{"formula": "Mg6S5Se", "sg": "#164", "xc": "DFT (r2SCAN)", "ρ_calc [g/cm3]": 2.949, "mean NN distance [Å]": 2.619, "unit cell dimension a [Å]": 3.711, "c lattice constant [Å]": 18.18, "⟨dNN⟩ (Mg site, 6-fold coordination) [Å]": 2.625}
{"formula": "NbTa2LaN6", "sg": "#2", "xc": "DFT (r2SCAN)", "ρ_calc [g/cm3]": 7.98, "energy above the convex hull of competing phases [meV atom⁻¹]": -44, "atomization energy per atom [eV per atom]": 6.89}
{"formula": "ordered Th2Ge0.5Si0.5", "sg": "#97", "xc": "DFT (r2SCAN)", "ρ_calc [g/cm3]": 10.30, "energy above the convex hull of competing phases [meV atom⁻¹]": 9, "atomization energy per atom [eV per atom]": 5.98, "density of states at the Fermi level [per eV per atom]": 0.61}
{"formula": "Mo3HfSe2Te6", "sg": "#156", "xc": "r2SCAN+rVV10", "ρ_calc [g/cm3]": 7.526, "mean NN distance [Å]": 2.699, "unit cell dimension a [Å]": 3.570, "c lattice constant [Å]": 27.79, "⟨dNN⟩ (Hf site, 6-fold coordination) [Å]": 2.745}